First-principles data

Crystal & Symmetry & Case & Method & Valence-band deformation potential [eV] \\
\hline
NaCu2AsSe4 & I-42m, No. 121 & temperature: 600, bands: hse06, carriers: holes, doping: 19 & strained cells' levels (r2SCAN, without spin-orbit coupling) & 1.8 \\
chalcopyrite silver aluminum telluride & - & temperature: 600, bands: hse06, carriers: holes, doping: 19 & strained cells' levels (r2SCAN, without spin-orbit coupling) & 1.9 \\
CdIn2SiAs4 & I-42m, No. 121 & - & strained cells' levels (r2SCAN, without spin-orbit coupling) & 1.3 \\
Cs2SnF6 (cesium hexafluorostannate) & P-3m1, No. 164 & - & strained cells' levels (r2SCAN, without spin-orbit coupling) & 1.0 \\
SnSi2Te6 & C2/c, No. 15 & temperature: 300, bands: hse06, carriers: holes, doping: 19 & strained cells' levels (r2SCAN, without spin-orbit coupling) & 2.0 \\
2H-tin disulfide & - & - & strained cells' levels (r2SCAN, without spin-orbit coupling) & 3.3 \\